[r2SCAN] MgRhAu₂ in I4/mmm: electronic DOS at the Fermi energy = 0.71 per eV per atom
[r2SCAN] Sc₂CoPd in P4/mmm: unscreened plasma energy of the conduction electrons = 5.29 eV, minimum Drude plasma frequency over polarization directions = 4.75 eV, lowest volume plasmon energy Ep = 11.75 eV, plasmonic figure of merit −ε′/ε″ at 633 nm = 0.01, solar absorptance αs (opaque) = 46 %, visible light transmittance of a 10 nm film = 37 %
[PET-OMat-S (machine-learned potential)] Ti₂TaNb₈ in C2/m (remark: without LO-TO splitting): maximum zone-center phonon frequency (no LO-TO splitting) = 192 cm^-1
[r2SCAN and HSE06] pyrochlore Dy₂Tc₂O₇: optical permittivity ε_opt = 5.26, ε0 − ε∞ = 14.9, refractive index = 2.29, linear birefringence = 0.000, sub-bandgap reflectance = 0.154, electronic polarisability = 18.6 Å³ per formula unit
[r2SCAN] Sr₂PdPt₃ in R3̄m (remark: metallic, and in good metals electrons carry most of the heat): Pugh ratio (K/G) = 2.45, longitudinal wave velocity = 3.93 km/s, transverse sound velocity = 2.02 km/s, average sound speed v_avg = 2.26 km/s, T_Debye = 248 K, minimum lattice thermal conductivity κ_min = 0.60 W/m·K
[r2SCAN] WMo2Ge3Si3 in Cm, neutral Mo vacancy (next to 6 Ge and 4 Si), 27-atom cell: density of states within about 0.4 eV of the Fermi energy = 0.162 states/eV per atom
[HSE06 + SOC] CaGeO₃ in C2/c, holes: thermoelectric power at 600 K and a carrier density of 1e+18 cm⁻³ = 750 uV/K, thermoelectric power at 600 K and a carrier density of 1e+19 cm⁻³ = 552 uV/K, thermoelectric power at 600 K and a carrier density of 1e+20 cm⁻³ = 355 uV/K, thermoelectric power at 600 K and a carrier density of 1e+21 cm⁻³ = 163 uV/K
[HSE06] Cs₂MgCrH₆ in P3̄m1, neutral Cs vacancy, 30-atom cell: computed largest gap near EF = 2.629 eV, computed energy separation between the highest filled and lowest empty states = 0.000 eV, cell spin magnetic moment = 7 Bohr magnetons, largest single-site spin moment (m_max) = 2.405 Bohr magnetons
[HSE06] cubic GaAs, S substitutional on As adjacent to the H interstitial: transition level ε(0/+2) measured from the VBM = 0.31 eV, transition level ε(0/+2) measured down from the CBM = 1.04 eV
[HSE06] YSc₃Cu₄ in P4/mmm, on the lattice of YSc3Pd4: density of states within about 0.2 eV of the Fermi energy = 0.550 states/eV per atom
[r2SCAN+rVV10] C₁₄H₁₀ClN₃S in P1̄: Cl quadrupolar coupling constant CQ (absolute value) = 69.8 MHz, highest-frequency Cl NQR line = 35.0 MHz
[HSE06] GaSe in P6̄m2, Ga 2p3/2 core level: binding energy with respect to the top of the valence band = 1114.26 eV